| crystal | symmetry | method | result |
|---|---|---|---|
| Ni₇AgIn₄ | Imm2 | MACE-MPA-0 (machine-learned potential) | cell volume V 355.7 Å³; number of formula units Z 2; volume per atom 14.82 Å³ |
| face-centered cubic zirconium | - | DFT (r2SCAN) | cell volume V 93.53 Å³; number of atoms in the cell 4; volume per atom 23.38 Å³ |